| Compound | Theory | Remark | Band offset CBM(In$_{0.875}$Ga$_{0.125}$As$_{0.5625}$P$_{0.4375}$) − CBM(CdS) [eV] |
|---|---|---|---|
| CdS/In$_{0.875}$Ga$_{0.125}$As$_{0.5625}$P$_{0.4375}$ grown on InP(110) | HSE06 + spin-orbit coupling | this method failed a lab check: barrier for electrons | -0.0152 |